1. Ge2 Ni5 (P6_3cm, hexagonal), hydrogen interstitial: r2SCAN H–host binding energy for a single guest atom -0.36 eV, excess volume of the cell with one added H atom over the pristine cell 2.6 Å^3, change in total magnetic moment of the cell on adding one H atom 0.00 Bohr magnetons
2. wurtzite GaN, defect pair of a fluorine-for-nitrogen substitution and a carbon-for-nitrogen substitution: HSE06 (remark: the host may rearrange around C_N(+3)) binding energy of the complex (> 0 is attractive) for Fermi level at the valence band maximum -0.03 eV
3. Ca3SeO6 (P21/c): r2SCAN elastic constant C46 -10.8 GPa
4. O8 Pu1 Rb3 V2 (P-3m1, trigonal): r2SCAN μ_0M_s 0.23 T